Computed values

| formula | symmetry | theory | remark | result |
|---|---|---|---|---|
| CaPd$_2$Si$_2$ | I4/mmm | the RPA on formation and cohesion (on r2SCAN's orbitals) | - | formation energy by the RPA -0.73 eV per atom; cohesive energy by the RPA 4.26 eV per atom |
| Ti3InC2 | P63/mmc | the RPA on formation and cohesion (on r2SCAN's orbitals) | from hcp Ti and fcc In | formation energy by the RPA -0.82 eV per atom |
| ZrTi$_2$Al$_5$ | I4/mmm | the RPA on formation and cohesion (on r2SCAN's orbitals) | from hcp Zr and hcp Ti | formation energy by the RPA -0.49 eV per atom |
| YRhSb | Pnma | the RPA on formation and cohesion (on r2SCAN's orbitals) | - | formation energy by the RPA -1.11 eV per atom; cohesive energy by the RPA 5.33 eV per atom |
| Sr3C3I2 | Cmcm | the RPA on formation and cohesion (on r2SCAN's orbitals) | - | formation energy by the RPA -0.83 eV per atom; cohesive energy by the RPA 4.37 eV per atom |
| Rb2LiPS4 | Fddd | the RPA on formation and cohesion (on r2SCAN's orbitals) | - | formation energy by the RPA -1.19 eV per atom |